Simulation summary

## brucite MgH2O2 (P-3m1), +2% biaxial strain in the (0001) plane
LDA results
strain energy per atom: 3.826 meV/atom
average of the two in-plane principal stresses (tension taken as positive): 4.283 GPa

## ceria (CeO<sub>2</sub>) (Fm-3m), +1% isotropic strain within the (001) plane
PBEsol results
strain energy per atom: 2.875 meV/atom
average of the two in-plane principal stresses (tension taken as positive): 3.891 GPa

## fluorite-type BaF<sub>2</sub>, +1.2% axial strain in the [001] direction
WC results
strain energy per atom: 0.591 meV/atom
uniaxial normal stress (compression negative): 0.806 GPa

## SnSi3C2Ge2 (Cm), +1% biaxial strain in the (001) plane
r2SCAN results
strain energy per atom: 2.232 meV/atom
average of the two in-plane principal stresses (tension taken as positive): 2.303 GPa